DFT results

With r²SCAN+rVV10, we obtain for the 121Sb Mössbauer spectrum of RhSbS4 (space group C2/m, No. 12) a Sb isomer shift relative to InSb of 0.82 mm/s, a Sb quadrupole coupling constant of 4.14 mm/s, a main component Vzz of the EFG tensor at Sb of -9.43 ×10²¹ V/m² and a η of the EFG at Sb of 0.36.
With DFT (r2SCAN), we obtain for the 121Sb Mössbauer spectrum of Cu10Mn2Sb4S13 (space group I-42m, No. 121) a Sb isomer shift relative to InSb of -2.69 mm/s, a Sb quadrupole coupling constant of 11.13 mm/s, a main component Vzz of the EFG tensor at Sb of -25.4 ×10²¹ V/m² and a η of the EFG at Sb of 0.27.
Calculations on the 121Sb Mössbauer spectrum of Rb3AcSb2O6 (space group P-3m1) with DFT (r2SCAN) yield a Sb isomer shift relative to InSb of 0.58 mm/s, a Sb quadrupole coupling constant of 13.41 mm/s, a main component Vzz of the EFG tensor at Sb of -30.6 ×10²¹ V/m² and a η of the EFG at Sb of 0.00.
With DFT (r2SCAN), we obtain for the 121Sb Mössbauer spectrum of PdSb (space group P21/m, No. 11) a Sb isomer shift relative to InSb of -1.49 mm/s, a Sb quadrupole coupling constant of 2.91 mm/s, a main component Vzz of the EFG tensor at Sb of -6.65 ×10²¹ V/m² and a η of the EFG at Sb of 0.13.
With r²SCAN+rVV10, we obtain for the 121Sb Mössbauer spectrum of NpSbTe (space group P4/nmm, No. 129) a Sb isomer shift relative to InSb of -0.89 mm/s, a Sb quadrupole coupling constant of 18.87 mm/s, a main component Vzz of the EFG tensor at Sb of -43.0 ×10²¹ V/m² and a η of the EFG at Sb of 0.02.
Calculations on the 121Sb Mössbauer spectrum of Li2PtSb (space group F-43m) with DFT (r2SCAN) yield a Sb isomer shift relative to InSb of 1.92 mm/s and a Sb quadrupole coupling constant of 0.00 mm/s.
Calculations on the 121Sb Mössbauer spectrum of CrPt5Sb (space group P4/mmm, No. 123) with DFT (r2SCAN) yield a Sb isomer shift relative to InSb of 2.46 mm/s, a Sb quadrupole coupling constant of 1.61 mm/s, a main component Vzz of the EFG tensor at Sb of -3.67 ×10²¹ V/m² and a η of the EFG at Sb of 0.00.
Calculations on the 121Sb Mössbauer spectrum of Tl3AcSb2Te6 (space group C2/m, No. 12) with r²SCAN+rVV10 yield a Sb isomer shift relative to InSb of -6.84 mm/s, a Sb quadrupole coupling constant of 1.26 mm/s, a main component Vzz of the EFG tensor at Sb of -2.88 ×10²¹ V/m² and a η of the EFG at Sb of 0.42.